Simulation summary

Q: What does DFT-PBEsol give for stannite Cu2CoSnSe4?
A: The unit cell volume is 347.8 Å³ and the number of atoms in the cell is 16.

Q: What does DFT-r2SCAN give for CaGaSiH [P3m1]?
A: The unit-cell volume (Z = 1) is 68.12 Å³ and the volume per atom is 17.03 Å³.